Calculated properties

[r²SCAN] LaPt2Si2 (P4/nmm), (101)-oriented surface: surface energy = 1.40 J/m2
[AM05] La2Pt3PdSn2 (P3m1), (11-20)-oriented surface, 9.2 Å film (remark: doubtful: it includes the strain energy of another functional's geometry): surface energy = 1.22 J/m2
[r2SCAN+rVV10] K2HfReO6 (R-3m), (01-12)-oriented surface: surface energy = 0.78 J/m2
[r²SCAN] Lu2Hf4Ga3C3 (Cmcm), (310)-oriented surface: surface energy = 1.79 J/m2
[PBEsol] BaAgGa3 (I4mm), (100) surface, 4.5 Å film: surface energy = 0.85 J/m2
[r2SCAN+rVV10] Sb7Te (R3m), (10-11) surface: surface energy = 0.39 J/m2
[r²SCAN] Sr4RuO6 (R-3c), (11-20)-oriented surface: surface energy = 0.89 J/m2
[r²SCAN] Mn2Co7Ge3 (I4/mmm), (116) surface: surface energy = 1.92 J/m2
[r²SCAN] Zr4Ru (I4/m), (110)-oriented surface: surface energy = 1.61 J/m2
[r²SCAN] Co5Ir3 (C2/c), (221)-oriented surface: surface energy = 2.34 J/m2
[r²SCAN] YAsP4 (P2_1/m), (100)-oriented surface, Y-terminated, with As beneath: surface energy = 0.79 J/m2
[r²SCAN] Li9La2As5 (P6_3mc), (10-11)-oriented surface (remark: perhaps lowered by a distortion): surface energy = 0.74 J/m2
[r²SCAN] Ni5N (I4/m), (121)-oriented surface, no spin: surface energy = 2.00 J/m2
[r2SCAN+U] CrMoF6 (R-3), (10-14)-oriented surface, F-terminated, with F and CrMoF2 beneath: surface energy = 1.29 J/m2
[r2SCAN+rVV10] grumiplucite (Bi2HgS4) (C2/m), (31-2)-oriented surface: surface energy = 0.42 J/m2
[r²SCAN] BaNi2P4 (Immm), (110) surface, no spin: surface energy = 0.88 J/m2